Calculated properties

Cu₃W (space group Pbcm, No. 57) by r²SCAN => cell volume V 1020 Å³, number of atoms in the cell 80
Al₂Au₅SrAs (space group R3m, No. 160) by r²SCAN => cell volume V (hexagonal axes) 3884 Å³, number of formula units Z 21
CrCaF₆ (space group R-3, No. 148) by LDA+U => cell volume V (hexagonal axes, Z = 3) 307.6 Å³
Y3LiAg2Mg3 (space group Amm2) by PET-OMAD-S (machine-learned potential) => cell volume V (Z = 2) 421.6 Å³
Cu₆PNbS₈ (space group P-4m2, No. 115) by SevenNet-l3i5 (machine-learned potential) => cell volume V 350.7 Å³, number of formula units Z 1
VTaCu₆S₈ (space group P-4m2, No. 115) by r²SCAN => cell volume V 321.2 Å³, number of atoms in the cell 16
Ag₃Hg (space group Pm-3m, No. 221) by CHGNet 0.3.0 (machine-learned potential) => cell volume V (4 atoms) 76.29 Å³
Hg₆La₂SiGe (space group Amm2, No. 38) by HSE06 => cell volume V 479.8 Å³, number of atoms in the cell 20, volume per atom 23.99 Å³
Ta₄BiIn₃O₁₆ (space group P1, No. 1) by HSE06 => cell volume V (Z = 1) 299.1 Å³
Heusler AlVCo₂ by PBE => cell volume V 190.4 Å³, number of atoms in the cell 16, volume per atom 11.90 Å³
alpha-NaFeO2 (space group R-3m) by PBE (remark: not the ground state) => cell volume V (hexagonal axes) 131.7 Å³, number of formula units Z 3
PbCdSb₂ (space group I-42d, No. 122) by LDA => cell volume V (16 atoms) 547.7 Å³
Nb₆Zr₃NaN₆S₆ (space group P-31m, No. 162) by r²SCAN => cell volume V (Z = 1) 343.4 Å³
SiO₂ (space group I-4, No. 82) by PBE => cell volume V 394.6 Å³, number of atoms in the cell 24
GaAuZr (space group C2/m, No. 12) by r²SCAN+D3(BJ)-ATM => cell volume V 217.4 Å³, number of formula units Z 4, volume per atom 18.12 Å³
MgTi₃N₂ (space group P6₃/mmc, No. 194) by HSE06 => cell volume V (Z = 2) 152.9 Å³
YPSe₂S₂ (space group P-1, No. 2) by r²SCAN+rVV10 => cell volume V (Z = 2) 306.1 Å³
TiAg₂Cs₂Te₄ (space group P4₂/mcm, No. 132) by PET-OMat-S+D3(BJ) (machine-learned potential) => cell volume V 620.7 Å³, number of formula units Z 2
Hg2Zn2S3Te (space group P3m1) by Stillinger-Weber (force field) => cell volume V 193.5 Å³, number of formula units Z 1
Sn₁₂Pt₁₁ZnTe₁₂ (space group P1, No. 1) by r²SCAN+rVV10 => cell volume V (Z = 1) 838.1 Å³, volume per atom 23.28 Å³
Cr₅As₃ (space group Pnma, No. 62) by r²SCAN+rVV10 => cell volume V (Z = 4) 497.9 Å³, volume per atom 15.56 Å³
Re₂S₃Se (space group P3m1, No. 156) by PBE+D3(BJ) => cell volume V (6 atoms) 104.3 Å³
FeB-type ZrGe by PET-MAD-S 1.6 (machine-learned potential) => cell volume V 151.4 Å³, number of atoms in the cell 8
Ti₂LaKO₆ (space group P4/mmm, No. 123) by MACE-MPA-0 (machine-learned potential) => cell volume V 122.1 Å³, number of atoms in the cell 10, volume per atom 12.21 Å³